DFT results

r²SCAN+rVV10 predicts that orthorhombic MgHgSe2 in #31 has a Pugh's ratio B/G of 3.59, a longitudinal speed of sound of 3.47 km/s, a transverse wave speed cT of 1.57 km/s, a mean sound velocity vm of 1.77 km/s, a TD of 174 K and a minimal lattice thermal conductivity (k_min) of 0.40 W/m-K. r²SCAN with spin–orbit coupling gives electrons in the conduction band of hexagonal LaHBr2 in #194 (remark: The electrons are so heavy that they may hop rather than move in bands, which the calculation assumes) a thermopower at 900 K for a doping level of 1e+18 cm⁻³ of -922 uV/K, a thermopower at 900 K for a doping level of 1e+19 cm⁻³ of -723 uV/K, a thermopower at 900 K for a doping level of 1e+20 cm⁻³ of -525 uV/K and a thermopower at 900 K for a doping level of 1e+21 cm⁻³ of -328 uV/K.